DFT results

hexagonal Y2O2S (P-3m1, #164), S-on-O antisite defect, at the allowed chemical potentials that minimize its formation energy
functional: r2SCAN with HSE06 band edges
formation energy at the VBM for charge state +2: 1.13 eV
formation energy at the VBM for charge state +1: 1.13 eV
formation energy at the VBM for charge state 0: 1.72 eV
formation energy at the VBM for charge state -1: 5.72 eV
formation energy at the VBM for charge state -2: 9.96 eV

beta-PbO, Li replacing Pb, at the allowed chemical potentials that minimize its formation energy
functional: r2SCAN+rVV10 with HSE06 band edges
remark: further charges may be stable
formation energy at the VBM for charge state +1: 1.74 eV
formation energy at the VBM for charge state 0: 1.60 eV
formation energy at the VBM for charge state -1: 2.08 eV

tetragonal SnZnCuAgTe4 (I-4, #82), N replacing Te, at the allowed chemical potentials that minimize its formation energy
functional: r2SCAN+rVV10 with HSE06 band edges
formation energy at the VBM for charge state 0: 3.46 eV
formation energy at the VBM for charge state -1: 3.52 eV

orthorhombic YF3 (Pnma), interstitial H, in the growth that favours it most
functional: r2SCAN with HSE06 band edges
formation energy at the VBM for charge state +1: -3.25 eV
formation energy at the VBM for charge state 0: 4.05 eV
formation energy at the VBM for charge state -1: 9.80 eV

4H-ZnS (P6_3mc, #186), Li replacing Zn, 2b site (1/3, 2/3, 0.25), under the growth conditions most favorable for the defect
functional: r2SCAN with HSE06 band edges
remark: further charges may be stable
formation energy at the VBM for charge state +1: 1.45 eV
formation energy at the VBM for charge state -1: 1.53 eV

ZnWO4 (P2/c), Zn vacancy, in the growth that favours it most
functional: r2SCAN with HSE06 band edges
formation energy at the VBM for charge state +3: 1.13 eV
formation energy at the VBM for charge state +2: 1.71 eV
formation energy at the VBM for charge state 0: 4.39 eV
formation energy at the VBM for charge state -2: 6.39 eV

orthorhombic Ta3LaO9 (Pnma, #62), H in an interstitial position, at the allowed chemical potentials that minimize its formation energy
functional: r2SCAN with HSE06 band edges
formation energy at the VBM for charge state +1: -2.14 eV
formation energy at the VBM for charge state -1: 5.03 eV

orthorhombic Sc2SeS2 (Immm, #71), Sc self-interstitial, at the allowed chemical potentials that minimize its formation energy
functional: r2SCAN with HSE06 band edges
remark: further charges may be stable
formation energy at the VBM for charge state +3: -4.23 eV
formation energy at the VBM for charge state +2: -2.64 eV
formation energy at the VBM for charge state +1: -0.58 eV

monoclinic Nb13CuO33 (C2/m, #12), Cu self-interstitial, at the allowed chemical potentials that minimize its formation energy
functional: r2SCAN with HSE06 band edges
remark: further charges may be stable; By its imaginary polar vibration the perfect crystal would distort at 0 K, and these numbers are for the undistorted form
formation energy at the VBM for charge state +3: -3.15 eV
formation energy at the VBM for charge state +2: -2.42 eV
formation energy at the VBM for charge state +1: -0.48 eV

Mg3ZnO4 (Pm-3m), Mg vacancy, in the growth that favours it most
functional: r2SCAN with HSE06 band edges
remark: further charges may be stable
formation energy at the VBM for charge state -1: 4.21 eV
formation energy at the VBM for charge state -2: 4.79 eV

S2I2O11 (P21/c), interstitial O, in equilibrium with the phases into which the crystal would decompose
functional: r2SCAN+rVV10 with HSE06 band edges
formation energy at the VBM for charge state +2: -2.02 eV
formation energy at the VBM for charge state +1: -0.47 eV
formation energy at the VBM for charge state -1: 3.78 eV
formation energy at the VBM for charge state -2: 5.93 eV

DyBi2O4I (P4/mmm), O on I's site, in the growth that favours it most
functional: r2SCAN with HSE06 band edges
formation energy at the VBM for charge state +1: 0.27 eV
formation energy at the VBM for charge state -1: 1.90 eV